Calculations on Sr2Ca2Zn2P2BiSb [No. 8] with PBEsol yield a volume of the unit cell (Z = 2) of 518.3 Å³ and a volume per atom of 25.91 Å³.
With PBE, we obtain for SrB2O4 [C2/c] a volume of the unit cell (28 atoms) of 357.0 Å³.
Calculations on HgCdSeTe [No. 160] with Stillinger-Weber (force field) yield a volume of the unit cell (hexagonal axes) of 368.1 Å³ and a number of atoms in the cell of 12.
With PET-OMAD-S (machine-learned potential), we obtain for InSnGaTe3 [No. 42] a volume of the unit cell (Z = 4) of 677.7 Å³.
With PBEsol, we obtain for Ag3CuS2 [No. 166] a volume of the unit cell (hexagonal axes) of 420.6 Å³, a number of atoms in the cell of 18 and a volume per atom of 23.37 Å³.
With PBEsol, we obtain for ScCuO2 [No. 113] a volume of the unit cell of 85.87 Å³ and a number of atoms in the cell of 8.
With HSE06, we obtain for Cd2HgZnTe4 [P3m1] a volume of the unit cell of 270.2 Å³ and a number of formula units Z of 1.
With r2SCAN, we obtain for TiV3N4 [No. 221] a volume of the unit cell of 73.04 Å³ and a number of formula units Z of 1.